Simulation summary

When a substitutional S impurity at the P site in YP₅ in P2₁/m, no. 11 (4f site at (0.29, 0.53, 0.4), at the chemical potential limit giving the lowest defect formation energy) is calculated with r²SCAN with HSE06 band edges (remark: further charges may be stable), the E_f(q = +1, EF = E_VBM) is 0.78 eV, the E_f(q = 0, EF = E_VBM) is 1.45 eV and the E_f(q = -1, EF = E_VBM) is 2.84 eV.